| compound | symmetry | system | method | remark | result | measured |
|---|---|---|---|---|---|---|
| Ba-Mg-In compound Ba2MgIn | Fm-3m | - | DFT-r2SCAN | - | real part of the dielectric function at 633 nm -7.4; imaginary permittivity ε″ at 633 nm 20 | - |
| Tl on an InAs (001) substrate | - | - | r2SCAN with HSE06 band edges | this method failed a lab check: a barrier's change between two contacts on one III–V crystal; this method failed a lab check: a barrier's change between two nitrides or other such compounds on Si or Ge | barrier height Φ_Bn -0.182 eV; barrier height Φ_Bp 0.431 eV | - |
| dizirconium silicide (Zr2Si) | P-62m | - | DFT-r2SCAN | - | density 5.876 g/cm^3; average nearest-neighbor distance 2.786 Å; lattice parameter a 7.379 Å; lattice parameter c 3.785 Å; shortest distance between zirconium and a neighbouring atom 2.674 Å | Zr2Si (C16, I4/mcm): density 5.96 g/cm³ (calculated from X-ray cell) |
| SrCaZn2F8 (strontium calcium zinc fluoride) | I-4 | (101) slab, SrF termination above F, from the bulk band edges | DFT-HSE06 | - | E_vac − E_CBM 0.65 eV | - |